Simulation summary

HISS gives β-potassium tetrahydroborate (001) (film thickness 16.3 Å) a surface electron affinity of 0.59 eV.

r²SCAN predicts that RbF·H2O (011) [Pnma] (H-terminated, with O, H and Rb beneath, from the bulk band edges) has a surface electron affinity of -0.13 eV.

r2SCAN+rVV10 predicts that W3Se4S2 (0001) [P-6m2] (Se-terminated, with W, Se and S beneath, from the bulk band edges) has a surface electron affinity of 4.41 eV.

HISS gives the (001) surface of Na2ThAg2Se4 [C2/m] (20.8 Å film) a surface electron affinity of 2.33 eV.